{"compound": "Sc4Au3Cu", "space_group": "P4/mmm", "method": "MACE-MPA-0 (machine-learned potential)", "cell volume V (Z = 1) [Å³]": 153.3}
{"compound": "B4AsP3", "space_group": "Cm", "method": "optB86b-vdW", "conventional cell volume [Å³]": 195.8, "number of atoms in the cell": 16}
{"compound": "TlHfO(AsO4)", "space_group": "Pna2_1", "method": "r2SCAN", "volume of the unit cell (64 atoms) [Å³]": 1057}
{"compound": "In2GaSe3", "space_group": "Immm", "method": "r2SCAN", "conventional cell volume (12 atoms) [Å³]": 287.9}